Computed values

Q: What does OFR2 give for Sc4Sb3Se [Cmmm]?
A: The volume of the unit cell is 377.8 Å³ and the number of formula units Z is 2.